DFT results

Al5 Nb1 Ni2 (I4/mmm, #139), (100) surface plane, slab thickness = 9.8 Å / DFT (r2SCAN) / work function Φ 4.51 eV